Calculated properties

Crystal  Space group  Case  Method  Remark  Result
TiBrCl  Pmn21  -  r²SCAN+U+rVV10  -  energy of exfoliation 11.6 meV/Å²; per-atom exfoliation energy 48 meV per atom; exfoliation energy for a more favorable stacking order 12.1 meV/Å²; monolayer ionization potential 5.27 eV
Al<sub>2</sub>Co<sub>2</sub>La<sub>2</sub>C  #12  -  DFT-r2SCAN  -  logarithmic volume derivative of the magnetic moment 3.26; bulk modulus under hydrostatic loading 63.6 GPa
OsNdSi<sub>3</sub>  #107  -  DFT-r2SCAN  -  density of states at the Fermi level with spin-orbit coupling 0.36 per eV per atom
ordered W<sub>0.75</sub>Mo<sub>0.25</sub>SeS  #187  -  r²SCAN+rVV10  -  vibrational Helmholtz free energy at 50 K 44 meV per atom; vibrational Helmholtz free energy at 100 K 42 meV per atom; vibrational Helmholtz free energy at 200 K 29 meV per atom; vibrational Helmholtz free energy at 298 K 7 meV per atom; vibrational Helmholtz free energy at 600 K -102 meV per atom; vibrational Helmholtz free energy at 1000 K -305 meV per atom
B1 LaN(311) slab  -  a half layer of La termination above N  DFT-r2SCAN  -  mean of the two principal surface stresses (tension positive) 0.6 N/m
Y8SnBi5  I-4  -  r²SCAN+rVV10  -  ρλ along the worst axis 55.9 ×10⁻¹⁶ Ω m²; spin polarization P of the electric current 100 %
Fe<sub>2</sub>Yb<sub>2</sub>LiN<sub>3</sub>  #15  -  DFT-r2SCAN  -  unsigned on-site spin magnetic moment (Fe, w/ SOC) 2.22 μ_B
CuAgCaF<sub>6</sub>  #163  -  DFT-r2SCAN  -  shear modulus 17.7 GPa; Young modulus 48.2 GPa; Poisson's ratio 0.36; density 4.34 g cm⁻³; bulk modulus under hydrostatic loading 47.9 GPa; elastic anisotropy (universal index) 0.91
Ir<sub>6</sub>NbMg<sub>5</sub>  #71  -  DFT-r2SCAN  -  V<sub>zz</sub>(Nb) 0.81 ×10²¹ V/m²; electric field gradient asymmetry η at the niobium nucleus 0.56; magnitude of the Nb quadrupole coupling constant 6.25 MHz; highest pure quadrupole resonance frequency of niobium 1.02 MHz
GaGeAsS  P-6m2  -  DFT-HSE06  -  computed minimum vertical gap between the valence and conduction bands 1.36 eV
LiTbO2  Pnma  -  DFT-r2SCAN  4f levels left out  computed minimum vertical gap between the valence and conduction bands 5.23 eV
MgCaO<sub>2</sub>  #62  -  DFT-r2SCAN  -  mean atomic volume 11.8 A^3/atom
Ti6SnBi2  P-62m  -  DFT-r2SCAN  -  Ti 3d PDOS at E<sub>F</sub> (states/eV/Ti atom) 0.53; Sn 5s PDOS at E<sub>F</sub> (states/eV/Sn atom) 0.002; Sn 5p PDOS at E<sub>F</sub> (states/eV/Sn atom) 0.028; Bi 6s PDOS at E<sub>F</sub> (states/eV/Bi atom) 0.001; Bi 6p PDOS at E<sub>F</sub> (states/eV/Bi atom) 0.030
LiK<sub>2</sub>OCl  #123  -  r²SCAN shifted to the HSE06 gap  -  static refractive index n(0) 1.61; ion-clamped dielectric constant 2.59; refractive index n (λ = 589 nm) 1.63; birefringence in the long-wavelength limit 0.031; Δn(589 nm) 0.035; Abbe no. 31
Be<sub>7</sub>MgO<sub>8</sub>  #156  temperature: 300, grain: 20  Boltzmann equation in the hybrid HSE06  -  average κ<sub>L</sub> at 300 K (HSE06, BTE) 70.10 W/mK; min. principal κ<sub>L</sub> (300 K, BTE, HSE06) 28.81 W/mK; ratio of maximum to minimum directional lattice thermal conductivity at 300 K from the Boltzmann transport equation with HSE06 3.15; average fractional linewidth Γ/ω at T = 300 K from the HSE06 phonon BTE 0.40 %; off-diagonal fraction κ<sub>OD</sub>/κ<sub>L</sub> at 300 K from phonon Boltzmann transport at the HSE06 level 1.00 %; directionally averaged HSE06 κ<sub>L</sub> at 300 K with 20 nm grains 24.4 W/mK
Ti3CTe3  P21/m  -  r²SCAN+rVV10  -  formation energy -0.83 eV per atom
ordered TaW<sub>0.5</sub>Mo<sub>0.5</sub>Se<sub>4</sub>  #156  -  r²SCAN+rVV10  -  min. optical phonon freq. at Γ (imag. as negative) 13.49 cm^-1
GaMnFe<sub>2</sub>  #123  -  DFT-r2SCAN  -  imaginary dielectric function ε<sub>2</sub> (interband only) at 3 eV 11; imaginary dielectric function ε<sub>2</sub> (interband only) at 5 eV 7.3
Ga<sub>3</sub>Pd(100) slab  #63  8.5 Å film  DFT-HSE06  -  DOS within ~0.2 eV of E<sub>F</sub> 0.221 states/eV per atom
GaMgN  #129  -  DFT-r2SCAN  without LO-TO splitting  highest-frequency Γ mode without LO–TO splitting 778 cm^-1
SnAlCuSe<sub>4</sub>  #74  -  r²SCAN shifted to the HSE06 gap  -  static refractive index n(0) 3.16; ion-clamped dielectric constant 9.97; refractive index n (λ = 589 nm) 3.04; birefringence in the long-wavelength limit 0.179; Δn(589 nm) 0.180; photon energy hν at the 1 per micron onset of direct absorption 0.89 eV
RbSbS2  P-1  -  r²SCAN+rVV10  -  shear modulus 12.0 GPa; Young modulus 30.3 GPa; Poisson's ratio 0.27; density 3.85 g cm⁻³; bulk modulus under hydrostatic loading 21.1 GPa; elastic anisotropy (universal index) 0.89
Tm3Cu4Sn4  C2/m  -  DFT-r2SCAN  -  average imaginary part of the interband relative permittivity (800–2500 nm) 21
VInTl<sub>2</sub>F<sub>6</sub>  #2  -  r²SCAN+U  -  computed bandgap energy 1.74 eV